{"formula": "Y4ScTe5", "sg": "I4/mmm, No. 139", "xc": "r2SCAN+rVV10", "reflection dip wavelength λ_dip [nm]": 530, "dip reflectivity R_dip [%]": 15}
{"formula": "CsPt2Te3", "sg": "R-3m, No. 166", "xc": "r2SCAN+rVV10", "minimum platinum–tellurium bond distance d_min [Å]": 2.62, "minimum cesium–platinum bond distance d_min [Å]": 3.54}
{"formula": "Na4SnS4 (sodium orthothiostannate)", "sg": "P-421c, No. 114", "case": "hole transport", "xc": "r2SCAN+SOC", "600 K Seebeck coefficient when doped to 1e+18 carriers per cubic centimeter [uV/K]": 710, "600 K Seebeck coefficient when doped to 1e+19 carriers per cubic centimeter [uV/K]": 512, "600 K Seebeck coefficient when doped to 1e+20 carriers per cubic centimeter [uV/K]": 317, "600 K Seebeck coefficient when doped to 1e+21 carriers per cubic centimeter [uV/K]": 144}
{"formula": "UCuC2", "sg": "P4/nmm, No. 129", "xc": "HSE06", "remark": "doubtful", "volume per atom [Å^3/atom]": 11.8}
{"formula": "TaV3Mn4", "sg": "Pmmm, No. 47", "xc": "r²SCAN", "total magnetic moment per atom [μB/atom]": 0.19}
{"formula": "AgAu4Zn8", "sg": "Pmm2", "xc": "r²SCAN", "imaginary part of the interband dielectric function at 3 eV": 11, "imaginary part of the interband dielectric function at 5 eV": 3.9}
{"formula": "Ba2P2O7 (dibarium diphosphate)", "sg": "Amm2, No. 38", "xc": "r²SCAN", "ΔHf [eV/atom]": -2.98}
{"formula": "ZrP2S6", "sg": "P42/m, No. 84", "xc": "r²SCAN", "averaged Zr self-IFC [N/m]": 171, "averaged P self-IFC [N/m]": 383, "averaged S self-IFC [N/m]": 161}
{"formula": "InVO4", "sg": "Cmcm", "case": "interstitial O", "xc": "r2SCAN with HSE06 band edges", "(0/+1) thermodynamic transition level above the valence band edge [eV]": 1.69, "donor ionization energy (0/+1) [eV]": 3.02, "acceptor ionization energy (-1/0) [eV]": 3.31, "(-1/0) thermodynamic transition level below the conduction band edge [eV]": 1.40, "(-2/-1) thermodynamic transition level above the valence band edge [eV]": 3.38, "(-2/-1) thermodynamic transition level below the conduction band edge [eV]": 1.33}
{"formula": "Fe3Al5O12", "sg": "C2/m, No. 12", "xc": "r2SCAN+U", "stiffness coefficient c46 [GPa]": -30.0}
{"formula": "LiCaMgSiN3", "sg": "C2/m", "xc": "r²SCAN", "shear modulus μ [GPa]": 72.4, "elastic modulus (E) [GPa]": 178, "Poisson's ratio σ": 0.23, "theoretical density [g/cm3]": 2.90, "modulus of hydrostatic compression [GPa]": 110, "universal anisotropy index A^U": 0.29}
{"formula": "Ti3VGe2C2", "sg": "P3m1, No. 156", "xc": "r²SCAN", "imaginary part of the interband dielectric function at 0.5 eV": 41, "imaginary part of the interband dielectric function at 0.75 eV": 31, "imaginary part of the interband dielectric function at 1 eV": 33, "imaginary part of the interband dielectric function at 1.25 eV": 24, "imaginary part of the interband dielectric function at 1.5 eV": 19, "imaginary part of the interband dielectric function at 2 eV": 17}
{"formula": "C12H17NO7", "sg": "C2, No. 5", "xc": "r2SCAN+SOC", "spin splitting of the valence band [meV]": 0.00, "CB spin splitting [meV]": 0.00}
{"formula": "Na2GeS3", "sg": "P21/c, No. 14", "case": "hole transport", "xc": "HSE06+SOC", "peak relaxation-time-normalized power factor at room temperature [×10¹⁰ W/(m K² s)]": 5.2, "peak relaxation-time-normalized power factor at 600 K [×10¹⁰ W/(m K² s)]": 10, "peak relaxation-time-normalized power factor at 900 K [×10¹⁰ W/(m K² s)]": 13}
{"formula": "Cd2SnBr6", "sg": "C2/m, No. 12", "xc": "r2SCAN+rVV10 shifted to the HSE06 gap", "optical absorption edge at 1 μm⁻¹ (direct transitions only) [eV]": 3.55, "calculated blueshift of the absorption onset from the bandgap [eV]": 0.52, "optical absorption edge at 10 μm⁻¹ (direct transitions only) [eV]": 4.03, "α at 589 nm (direct transitions only) [per μm]": 0.00, "ideal solar cell efficiency η (thickness L = 0.5 μm, direct absorption) [%]": 0.9}
{"formula": "SrGa2Si2O8", "sg": "P21/c", "case": "Li on Sr's site", "xc": "HSE06", "remark": "further charges may be stable", "acceptor ionization energy (-1/0) [eV]": 0.82, "(-1/0) thermodynamic transition level below the conduction band edge [eV]": 5.15}
{"formula": "Sr2CaAl2As4", "sg": "C2/m, No. 12", "xc": "HSE06+SOC", "electrical conductivity per relaxation time σ/τ of the undoped material at 600 K [×10¹⁸ per Ω m s]": 0.0034, "electrical conductivity per relaxation time σ/τ of the undoped material at 900 K [×10¹⁸ per Ω m s]": 0.079}
{"formula": "Ga5P3Te3", "sg": "Pmm2, No. 25", "case": "evaluated at temperature T = 600 K", "xc": "r2SCAN+rVV10", "50% quantile of the κL-weighted phonon frequency distribution for a 100 nm grain size [cm-1]": 60, "90% quantile of the κL-weighted phonon frequency distribution for a 100 nm grain size [cm-1]": 123}
{"formula": "Mn2Co2Pd2GaAl", "sg": "P-4m2, No. 115", "xc": "r²SCAN", "principal EFG component Vzz at the Co site [×10²¹ V/m²]": 0.20, "ηQ(Co)": 0.14, "abs(CQ) for Co [MHz]": 2.03, "highest Co NQR frequency [MHz]": 0.434, "principal EFG component Vzz at the Al site [×10²¹ V/m²]": -0.04}
{"formula": "NiAu8", "sg": "I4/mmm, No. 139", "case": "uniaxial strain ε = +2% along [100]", "xc": "BEEF-vdW", "calculated energy band gap [eV]": 0.00}
{"formula": "Ga2SiO4F2", "sg": "Pnma, No. 62", "xc": "r²SCAN", "principal EFG component Vzz at the F site [×10²¹ V/m²]": 12.2, "ηQ(F)": 0.26}
{"formula": "NaInW2O8 (sodium indium double tungstate)", "sg": "P2/c, No. 13", "case": "(110)-oriented surface, terminated by a half layer of O, with a half layer of O, WO, In, a half layer of O and 2 O beneath, from the bulk band edges", "xc": "HSE06", "surface EA [eV]": 4.20}
{"formula": "PdVO4", "sg": "I41md", "xc": "r²SCAN", "modulus of hydrostatic compression [GPa]": 220}
{"formula": "ScHfN2", "sg": "R-3m, No. 166", "xc": "r²SCAN", "stiffness coefficient c11 [GPa]": 494, "stiffness coefficient c12 [GPa]": 116, "stiffness coefficient c13 [GPa]": 126, "stiffness coefficient c33 [GPa]": 472, "stiffness coefficient c44 [GPa]": 189, "stiffness coefficient c14 [GPa]": 10.8}
{"formula": "K5RhO4", "sg": "Pmmn, No. 59", "xc": "r²SCAN", "energy above the hull (EAH) [meV per atom]": 23, "cohesive energy (E_coh) [eV/atom]": 3.33, "theoretical density [g/cm3]": 3.36}
{"formula": "γ-brass Cu5Zn8", "xc": "r²SCAN", "imaginary part of the interband dielectric function at 3 eV": 17, "imaginary part of the interband dielectric function at 5 eV": 5.3}
{"formula": "C10H17NO3S", "sg": "P-1", "xc": "r2SCAN+SOC", "spin splitting of the valence band [meV]": 0.00, "valence-band spin-splitting coefficient α [eV Å]": 0.00, "CB spin splitting [meV]": 0.00, "CB spin-splitting coefficient α [eV Å]": 0.00}
{"formula": "CaAuZnGe2", "sg": "I-4m2, No. 119", "xc": "r²SCAN", "volume per atom [Å^3/atom]": 19.6}
{"formula": "BaAgPS4", "sg": "I-4, No. 82", "xc": "r²SCAN", "Kurtz–Perry effective second-harmonic generation coefficient dKP [pm/V]": 16.9, "largest nonlinear optical coefficient d with fundamental and second harmonic polarised in the same direction [pm/V]": 23.2, "Miller's ratio [pm/V]": 0.363}
{"formula": "NbWS4", "sg": "Pm, No. 6", "xc": "r2SCAN+rVV10", "remark": "metallic, and in good metals electrons carry most of the heat", "K/G": 1.51, "vl [km/s]": 4.24, "shear-wave speed cs [km/s]": 2.51, "average acoustic velocity [km/s]": 2.78, "Debye temp. [K]": 312, "minimum phonon thermal conductivity [W/mK]": 0.73}
{"formula": "Y6RuGa2", "sg": "P-62m", "xc": "r²SCAN", "Y-4d N(EF) per eV per Y atom": 1.02, "Ru-4d N(EF) per eV per Ru atom": 0.37, "Ga-4s N(EF) per eV per Ga atom": 0.021, "Ga-4p N(EF) per eV per Ga atom": 0.69}
{"formula": "NiRhAs", "sg": "P4/nmm, No. 129", "case": "hole transport", "xc": "HSE06+SOC", "900 K Seebeck coefficient when doped to 1e+18 carriers per cubic centimeter [uV/K]": -15, "900 K Seebeck coefficient when doped to 1e+19 carriers per cubic centimeter [uV/K]": -15, "900 K Seebeck coefficient when doped to 1e+20 carriers per cubic centimeter [uV/K]": -15, "900 K Seebeck coefficient when doped to 1e+21 carriers per cubic centimeter [uV/K]": -15}